| Crystal | Symmetry | Method | Calculated band gap [eV] |
|---|---|---|---|
| O7 P2 Pd1 | No. 14 | HSE06 | 2.62 |